antifluorite rubidium oxide, (110) surface, terminated by a half layer of Rb2O, with Rb2O beneath, from the bulk band edges / hybrid DFT (HSE06) / valence band maximum below the vacuum level 2.67 eV
beta-Si3N4 (space group P63/m), C on Si's site next to O on N's site / PBE0 (remark: some electrons of C_Si–O_N(-3) may be the host's own) / (2-/3-) charge transition level above the VBM 5.41 eV
Sc4Pd7Ga6 (space group Im-3m) / DFT (r2SCAN) / shear modulus G 61.0 GPa / Young's modulus of elasticity 158 GPa / Poisson's coefficient ν 0.29 / calculated density 7.96 g/cm^3 / modulus of hydrostatic compression 128 GPa / universal anisotropy 0.23
orthorhombic Y3Mg2Ir3Zn (space group Amm2, no. 38) / DFT (r2SCAN) / stiffness matrix element C44 41.9 GPa / stiffness matrix element C55 53.3 GPa / stiffness matrix element C66 51.9 GPa
a-Si38.6B2.9O12.3N46.2 / r2SCAN+rVV10 (remark: a learned potential made the glass) / mass density (ρ) 2.901 g/cm^3 / Young's modulus of elasticity 211.687 GPa / mean cationic coordination number ⟨CN⟩ 3.944 / bond length averaged over all bonds 1.708 angstrom / energy of formation from the elements -1.369 eV per atom
orthorhombic Nb5Ru6Pt (space group Immm, no. 71) / DFT (r2SCAN) / stiffness matrix element C11 355 GPa / stiffness matrix element C12 222 GPa / stiffness matrix element C13 188 GPa / stiffness matrix element C22 344 GPa / stiffness matrix element C23 205 GPa / stiffness matrix element C33 366 GPa
monoclinic Y2CuAl3 (space group Cm, no. 8) / DFT (r2SCAN) (remark: the crystal is unstable) / energy liberated by reaction with solid Al 0.79 eV per Al atom
tetragonal niobium tetrafluoride (space group I4/mmm, no. 139), +1% biaxial strain in the (001) plane / r2SCAN+D3(BJ) (remark: doubtful: the average over energy may be far from the value at the Fermi level itself, and can even change the other way) / DOS near E_F (about ±0.2 eV) 0.374 states/eV per atom
MnTa4Se8 (space group P63/mmc) / DFT (r2SCAN) / Mn 3d contribution to N(E_F) in states per eV per Mn atom 0.12 / Ta 5d contribution to N(E_F) in states per eV per Ta atom 0.54 / Se 4p contribution to N(E_F) in states per eV per Se atom 0.078
tetragonal Pu2Rh2In (space group P4/mbm, no. 127) / DFT (r2SCAN) / formation energy per atom -0.69 eV per atom
monoclinic Mg2Rh3Al5 (space group C2/c, no. 15) / DFT (r2SCAN) / Drude plasma frequency 3.13 eV / square root of the mean-square Fermi velocity 4.09 ×10⁵ m/s / ρ_0λ product 23.5 ×10⁻¹⁶ Ω m² / minimum unscreened plasma frequency 2.60 eV / largest principal value of ω_p 3.69 eV / ρλ product along the best axis 18.7 ×10⁻¹⁶ Ω m²
rhombohedral Sc2GeBr2 (space group R-3m, no. 166), at 600 K / r2SCAN+rVV10 / frequency below which phonons contribute 50% of κ_L in 100 nm grains 67 cm^-1 / frequency below which phonons contribute 90% of κ_L in 100 nm grains 144 cm^-1